Calculated properties

r2SCAN+SOC gives electrons in Ba3In(BO3)3 (space group R-3) a highest power factor over relaxation time (300 K) of 3.2 ×10¹⁰ W/(m K² s), a highest power factor over relaxation time (600 K) of 8.3 ×10¹⁰ W/(m K² s) and a highest power factor over relaxation time (900 K) of 12 ×10¹⁰ W/(m K² s).
HSE06+SOC gives hole-type charge carriers in Ba<sub>2</sub>CuO<sub>2</sub>F (space group R-3m, #166) (remark: The holes are so heavy that they may hop rather than move in bands, which the calculation assumes) a highest power factor over relaxation time (300 K) of 18 ×10¹⁰ W/(m K² s), a highest power factor over relaxation time (600 K) of 22 ×10¹⁰ W/(m K² s) and a highest power factor over relaxation time (900 K) of 22 ×10¹⁰ W/(m K² s).